Computed values

In2BiAs (space group I-42d, #122) by r2SCAN+rVV10, harmonic, at constant volume => lattice specific heat at 298 K in the harmonic approximation (r2SCAN) 96.4 J/(mol K)
Ba7In4Ge9 (space group Fmm2, #42) by r²SCAN => energy above the hull (EAH) 57 meV/atom, cohesive energy E_c 3.53 eV per atom, DOS(E_F) 0.50 per eV per atom, Sommerfeld parameter γ from the bare DOS at E_F 23.6 mJ/(mol K²), density 5.51 g/cc
Sc2Ti2CBi2 (space group I4/mmm, #139) by r²SCAN => energy above the hull (EAH) 88 meV/atom, cohesive energy E_c 4.95 eV per atom, DOS(E_F) 0.56 per eV per atom, Sommerfeld parameter γ from the bare DOS at E_F 9.24 mJ/(mol K²), density 7.35 g/cc, formation energy per atom including spin-orbit coupling -0.699 eV per atom
LaCo2Pt3 (space group Cmmm, #65) by PBEsol+DMFT => electronic specific heat coefficient 81.54 mJ/(mol K²)
Sc5Si3 (space group I4/mcm, #140) by r²SCAN => energy above the hull (EAH) 66 meV/atom, cohesive energy E_c 5.01 eV per atom, DOS(E_F) 0.89 per eV per atom, Sommerfeld parameter γ from the bare DOS at E_F 16.72 mJ/(mol K²), density 3.28 g/cc; vs lab value: Sc5Si3 (Mn5Si3 type, P63/mcm): density 3.3 g/cm³
Sc2Co3Al (space group P6_3/mmc, #194) by PBEsol+DMFT => electronic specific heat coefficient 17.274 mJ/(mol K²)
Hf2ZrNiPd3As4 (space group Pm, #6) by r²SCAN => energy above the hull (EAH) 22 meV/atom, cohesive energy E_c 5.11 eV per atom, DOS(E_F) 0.10 per eV per atom, Sommerfeld parameter γ from the bare DOS at E_F 2.5 mJ/(mol K²), density 9.73 g/cc, formation energy per atom including spin-orbit coupling -0.844 eV per atom
Ba20Al5Ru7O44 (space group Pm, #6) by r²SCAN => energy above the hull (EAH) 0.0 meV/atom, cohesive energy E_c 5.60 eV per atom, DOS(E_F) 0.09 per eV per atom, Sommerfeld parameter γ from the bare DOS at E_F 16.0 mJ/(mol K²), density 5.94 g/cc
MnZr4(PO4)6 (space group R-3) by r2SCAN+U => C_V at 50 K 98 J/(mol K), C_V at 100 K 245 J/(mol K), C_V at 200 K 448 J/(mol K), C_V at 298 K 570 J/(mol K), C_V at 600 K 752 J/(mol K), C_V at 1000 K 822 J/(mol K)
Ta6NbCo6 (space group R-3m) by r²SCAN => energy above the hull (EAH) 60 meV/atom, cohesive energy E_c 6.48 eV per atom, DOS(E_F) 0.93 per eV per atom, Sommerfeld parameter γ from the bare DOS at E_F 28.5 mJ/(mol K²), density 13.81 g/cc, formation energy per atom including spin-orbit coupling -0.136 eV per atom
1T-Gd2CCl2 (space group P-3m1) by r2SCAN+rVV10 => vibrational entropy at 50 K 16.0 J/(mol K), vibrational entropy at 100 K 52.0 J/(mol K), vibrational entropy at 200 K 114.0 J/(mol K), vibrational entropy at 298 K 157.5 J/(mol K), vibrational entropy at 600 K 240.0 J/(mol K), vibrational entropy at 1000 K 303.0 J/(mol K)
YPdPtIn (space group P-3m1, #164) by r²SCAN => energy above the hull (EAH) 7 meV/atom, cohesive energy E_c 5.06 eV per atom, DOS(E_F) 0.55 per eV per atom, Sommerfeld parameter γ from the bare DOS at E_F 5.24 mJ/(mol K²), density 10.37 g/cc, formation energy per atom including spin-orbit coupling -0.969 eV per atom